Calculated properties

Crystal & Space group & Theory & Result \\
\hline
BaCaI4 & P2/c & r2SCAN+rVV10 & unit-cell volume (12 atoms) 520.4 Å³ \\
tetragonal IrRhLaGe2 & I-4m2, #119 & r2SCAN meta-GGA & unit-cell volume 187.1 Å³; number of atoms in the cell 10; volume per atom 18.71 Å³ \\
Zr4Au & C2/m & r2SCAN meta-GGA & unit-cell volume (Z = 2) 218.1 Å³ \\
orthorhombic Cd4SeTe3 & Cmmm, #65 & PET-OMat-S (machine-learned potential) & unit-cell volume 440.9 Å³; number of formula units Z 2; volume per atom 27.56 Å³ \\
W2Mo2Mn3 & P6/mmm & r2SCAN meta-GGA & unit-cell volume (7 atoms) 99.40 Å³ \\
Sr6SnO8 & Fm-3m & r2SCAN meta-GGA & unit-cell volume 1041 Å³; number of atoms in the cell 60 \\
trigonal Mo3HfSe2Te6 & P3m1, #156 & r2SCAN+rVV10 & unit-cell volume 306.6 Å³; number of formula units Z 1 \\
triclinic PuCuH2Cl8 & P-1, #2 & r2SCAN+U+rVV10 & unit-cell volume 278.4 Å³; number of formula units Z 1 \\
C3H10N2O2 & Pna21 & r2SCAN+rVV10 & unit-cell volume 573.9 Å³; number of formula units Z 4 \\
Pb3ZnSTeSe2 & Amm2 & PET-OMAD-S (machine-learned potential) & unit-cell volume (Z = 2) 456.8 Å³ \\
cubic TlCa3 & Fm-3m, #225 & r2SCAN+rVV10 & unit-cell volume 512.0 Å³; number of atoms in the cell 16 \\
orthorhombic NbScB2 & Pmc21, #26 & r2SCAN meta-GGA & unit-cell volume (Z = 2) 98.28 Å³ \\
monoclinic Sc5AsSe5 & C2/m, #12 & r2SCAN meta-GGA & unit-cell volume 482.5 Å³; number of formula units Z 2 \\
tetragonal MoTa2Hf & P4/mmm, #123 & PET-MAD-S 1.6 (machine-learned potential) & unit-cell volume (Z = 1) 73.72 Å³ \\
monoclinic CaAg2Rb2Br6 & C2/m, #12 & r2SCAN+rVV10 & unit-cell volume 737.2 Å³; number of formula units Z 2 \\
orthorhombic InY4N3 & Cmcm, #63 & r2SCAN meta-GGA & unit-cell volume (Z = 4) 561.6 Å³ \\
hexagonal Bi3AlSc2 & P-6m2, #187 & DFT (PBEsol) & unit-cell volume (6 atoms) 159.7 Å³ \\
orthorhombic MoV4Ti & Cmmm, #65 & PET-OMat-S (machine-learned potential) & unit-cell volume 172.3 Å³; number of formula units Z 2; volume per atom 14.35 Å³ \\
cubic Ir2FeMg & Fm-3m, #225 & r2SCAN meta-GGA & unit-cell volume (16 atoms) 222.7 Å³ \\
trigonal Zn3Cd3TeS2Se3 & P31m, #157 & r2SCAN meta-GGA & unit-cell volume (Z = 1) 305.6 Å³ \\
triclinic (C10H6)(C8H4N2) & P-1, #2 & r2SCAN+rVV10 & unit-cell volume 318.9 Å³; number of formula units Z 1 \\
BaCd & Pm-3m & DFT (PBE) & unit-cell volume 77.67 Å³; number of formula units Z 1 \\
tetragonal BiAgCs2I4Br2 & I4/mmm, #139 & PET-MAD-S 1.6 (machine-learned potential) & unit-cell volume 833.5 Å³; number of atoms in the cell 20 \\
trigonal Bi2Ca2Ba & P-3m1, #164 & HSE06 hybrid DFT & unit-cell volume 204.3 Å³; number of atoms in the cell 5 \\
orthorhombic Ca2Na3SbO6 & Fddd, #70 & r2SCAN meta-GGA & unit-cell volume 1231 Å³; number of formula units Z 8; volume per atom 12.82 Å³ \\
monoclinic AlNiCo2Nb2 & P2/m, #10 & SG4 & unit-cell volume (Z = 1) 78.32 Å³ \\
tetragonal PtPdNb & I4mm, #107 & HSE06 hybrid DFT & unit-cell volume 95.45 Å³; number of formula units Z 2 \\
monoclinic Sn2BaO3 & C2/c, #15 & HSE06 hybrid DFT & unit-cell volume (24 atoms) 504.4 Å³; volume per atom 21.02 Å³ \\
trigonal Al4MoC3 & P3m1, #156 & r2SCAN meta-GGA & unit-cell volume 869.8 Å³; number of atoms in the cell 72 \\
tetragonal ZnHgCd2Se4 & P-4m2, #115 & Stillinger-Weber (force field) & unit-cell volume 211.8 Å³; number of atoms in the cell 8 \\
Y2CoSe & Cmcm & r2SCAN meta-GGA & unit-cell volume (Z = 4) 365.0 Å³; volume per atom 22.81 Å³ \\
HfZrSe4 & P-4m2 & PET-OMAD-S (machine-learned potential) & unit-cell volume 139.2 Å³; number of formula units Z 1 \\